{"formula": "Hf3Zn2Ga4", "sg": "C2/m", "xc": "r2SCAN meta-GGA", "occupation n_5d per Hf atom": 3.3, "Hf 5d-band center vs. EF (occupied states) [eV]": -2.66, "occupation n_3d per Zn atom": 9.9, "Zn 3d-band center vs. EF (occupied states) [eV]": -8.11, "occupation n_4s per Ga atom": 1.1, "Ga 4s-band center vs. EF (occupied states) [eV]": -7.82}
{"formula": "Li2AgBr3", "sg": "Imm2", "xc": "r2SCAN+rVV10", "occupation n_4d per Ag atom": 9.9, "centroid of the occupied Ag 4d PDOS (E_VBM = 0) [eV]": -1.85, "occupation n_4p per Br atom": 5.7, "centroid of the occupied Br 4p PDOS (E_VBM = 0) [eV]": -2.17}
{"formula": "bismuth palladium selenide (BiPdSe)", "sg": "P3m1", "xc": "r2SCAN meta-GGA", "occupation n_6s per Bi atom": 1.9, "Bi 6s-band center vs. EF (occupied states) [eV]": -10.73, "occupation n_6p per Bi atom": 2.8, "Bi 6p-band center vs. EF (occupied states) [eV]": -2.82, "occupation n_4d per Pd atom": 9.2, "Pd 4d-band center vs. EF (occupied states) [eV]": -3.00}
{"formula": "KHg2 intermetallic", "sg": "Imma", "xc": "r2SCAN meta-GGA", "occupation n_3p per K atom": 6.0, "K 3p-band center vs. EF (occupied states) [eV]": -15.42, "occupation n_5d per Hg atom": 10, "Hg 5d-band center vs. EF (occupied states) [eV]": -7.50}
{"formula": "C4H8ClN", "sg": "P2_1/c", "xc": "r2SCAN+rVV10", "occupation n_3p per Cl atom": 5.7, "centroid of the occupied Cl 3p PDOS (E_VBM = 0) [eV]": -0.50}
{"formula": "Ge7Si25", "sg": "P1", "xc": "r2SCAN meta-GGA", "occupation n_4s per Ge atom": 1.3, "centroid of the occupied Ge 4s PDOS (E_VBM = 0) [eV]": -9.29, "occupation n_4p per Ge atom": 2.8, "centroid of the occupied Ge 4p PDOS (E_VBM = 0) [eV]": -3.57, "occupation n_3p per Si atom": 2.8, "centroid of the occupied Si 3p PDOS (E_VBM = 0) [eV]": -3.76}
{"formula": "magnesium manganese carbide (MgMn2C)", "sg": "P6_3/mmc", "xc": "r2SCAN meta-GGA", "occupation n_3d per Mn atom": 5.7, "Mn 3d-band center vs. EF (occupied states) [eV]": -2.72, "occupation n_2p per C atom": 3.5, "C 2p-band center vs. EF (occupied states) [eV]": -5.11}
{"formula": "C22H24CuN14O6", "sg": "P-1", "xc": "r2SCAN+rVV10", "occupation n_3d per Cu atom": 9.3, "centroid of the occupied Cu 3d PDOS (E_VBM = 0) [eV]": -2.17, "occupation n_2p per C atom": 2.5, "centroid of the occupied C 2p PDOS (E_VBM = 0) [eV]": -5.31, "occupation n_2p per O atom": 4.8, "centroid of the occupied O 2p PDOS (E_VBM = 0) [eV]": -3.53}
{"formula": "rubidium silver neptunium bromide (Rb3Ag2NpBr9)", "sg": "P-3m1", "xc": "r2SCAN+U", "occupation n_4p per Rb atom": 6.0, "centroid of the occupied Rb 4p PDOS (E_VBM = 0) [eV]": -10.75, "occupation n_4d per Ag atom": 9.9, "centroid of the occupied Ag 4d PDOS (E_VBM = 0) [eV]": -2.59, "occupation n_6d per Np atom": 2.2, "occupation n_5f per Np atom": 3.9}
{"formula": "WMnNi6 intermetallic", "sg": "P4/mmm", "xc": "r2SCAN meta-GGA", "occupation n_5d per W atom": 5.1, "W 5d-band center vs. EF (occupied states) [eV]": -4.13, "occupation n_3d per Mn atom": 5.6, "Mn 3d-band center vs. EF (occupied states) [eV]": -3.02, "occupation n_3d per Ni atom": 8.8, "Ni 3d-band center vs. EF (occupied states) [eV]": -2.45}
{"formula": "Sc2Se", "sg": "P-3m1", "xc": "r2SCAN meta-GGA", "occupation n_3d per Sc atom": 1.9, "Sc 3d-band center vs. EF (occupied states) [eV]": -1.89, "occupation n_4p per Se atom": 4.7, "Se 4p-band center vs. EF (occupied states) [eV]": -4.89}
{"formula": "rubidium mercury cadmium chloride (Rb2HgCdCl6)", "sg": "I4/m", "xc": "r2SCAN+rVV10", "occupation n_4p per Rb atom": 6.0, "centroid of the occupied Rb 4p PDOS (E_VBM = 0) [eV]": -8.95, "occupation n_5d per Hg atom": 10, "centroid of the occupied Hg 5d PDOS (E_VBM = 0) [eV]": -5.43, "occupation n_4d per Cd atom": 10, "centroid of the occupied Cd 4d PDOS (E_VBM = 0) [eV]": -7.04}